Computed values

We ran r²SCAN on In2NSb (P3m1) and found that its cell volume (4 atoms) is 95.93 Å³.
When Ba3GeS4 (P4/mmm) is calculated with r²SCAN, the cell volume (Z = 1) is 243.1 Å³.
When gallium chromium oxide (GaCrO3) (R3c) is calculated with MACE-MPA-0 (machine-learned potential), the cell volume (hexagonal axes, 30 atoms) is 304.7 Å³ and the volume per atom is 10.16 Å³.
When lutetium silver oxide (LuAgO) (P4/nmm) is calculated with HSE, the cell volume is 107.2 Å³ and the number of atoms in the cell is 6.
When rutile-type CrO2 is calculated with WC, the cell volume (6 atoms) is 55.93 Å³.
We ran optB88-vdW on hafnium silicide (HfSi) (Cmmm) and found that its cell volume (Z = 2) is 71.98 Å³ and its volume per atom is 17.99 Å³.
We ran r²SCAN on lanthanum yttrium oxide (La4Y2O9) (C2/m) and found that its cell volume is 461.7 Å³ and its number of atoms in the cell is 30.
We ran GGA-PBE on ordered In0.5Ga0.25Al0.25P (Pmm2) and found that its cell volume is 187.9 Å³ and its number of atoms in the cell is 8.
We ran LAK on rock-salt RbF (Fm-3m) and found that its cell volume (Z = 4) is 176.7 Å³.
We ran MACE-MPA-0 (machine-learned potential) on MoTa2W3 intermetallic (P2/m) and found that its cell volume is 99.98 Å³ and its number of formula units Z is 1.
When Pd5Pb intermetallic (P-3m1) is calculated with r²SCAN, the cell volume (Z = 2) is 194.4 Å³.
When CuAsN2 (I-42d) is calculated with PET-OMAD-S (machine-learned potential), the cell volume is 178.8 Å³ and the number of atoms in the cell is 16.
When Co2Ni4Al9 (R3) is calculated with MEAM (force field), the cell volume (hexagonal axes) is 627.3 Å³ and the number of formula units Z is 3.
We ran r²SCAN on strontium oxide (SrO2) (I4/mmm) and found that its cell volume is 83.52 Å³, its number of formula units Z is 2 and its volume per atom is 13.92 Å³.
When Sr8PtAu intermetallic (C2/m) is calculated with GGA-PBEsol, the cell volume (Z = 2) is 895.1 Å³ and the volume per atom is 44.75 Å³.
When Sn2BO3Br (P321) is calculated with GGA-PBEsol, the cell volume is 132.3 Å³, the number of atoms in the cell is 7 and the volume per atom is 18.90 Å³.